{"compound": "Sb2S3", "space_group": "R-3c", "method": "PBEsol", "conventional cell volume (hexagonal axes, 30 atoms) [Å³]": 779.2}
{"compound": "rock-salt YBi", "space_group": "Fm-3m", "method": "r2SCAN+rVV10", "conventional cell volume [Å³]": 249.2, "number of atoms in the cell": 8}
{"compound": "Na₂CrOF₄", "space_group": "Cmcm, no. 63", "method": "PBE+U", "unit cell volume (32 atoms) [Å³]": 474.2}
{"compound": "V₂Rh₂Pd", "space_group": "Cmcm, no. 63", "method": "PBE", "unit cell volume (Z = 4) [Å³]": 282.6}
{"compound": "pentacene", "space_group": "P1̄, no. 2", "method": "rVV10", "remark": "doubtful: the cell isn't fully relaxed", "unit cell volume (72 atoms) [Å³]": 653.7}
{"compound": "Rh₂CdZn₃", "space_group": "Cmmm, no. 65", "method": "PBEsol", "cell volume V [Å³]": 170.4, "number of atoms in the cell": 12}
{"compound": "K₄NiPd₃F₁₂", "space_group": "Im3̄m, no. 229", "method": "r2SCAN+U", "volume of the unit cell (40 atoms) [Å³]": 596.8, "volume per atom [Å³]": 14.92}
{"compound": "KLiZnTe₂", "space_group": "I4̄m2, no. 119", "method": "r2SCAN", "unit cell volume [Å³]": 287.0, "number of atoms in the cell": 10}
{"compound": "LiZnBe₃AsTe₃", "space_group": "P3m1, no. 156", "method": "r2SCAN", "unit cell volume (9 atoms) [Å³]": 193.5}
{"compound": "Ba₃Ta₂Se₉", "space_group": "P2₁/c, no. 14", "method": "rev-vdW-DF2", "volume of the unit cell (56 atoms) [Å³]": 1581}
{"compound": "HfTaC₂", "space_group": "R3̄m, no. 166", "method": "r2SCAN", "unit cell volume (hexagonal axes) [Å³]": 140.6, "number of atoms in the cell": 12}
{"compound": "BaAl₂ZrO₆", "space_group": "P2₁/m, no. 11", "method": "rigid-ion Morse (force field)", "cell volume V [Å³]": 266.5, "number of atoms in the cell": 20}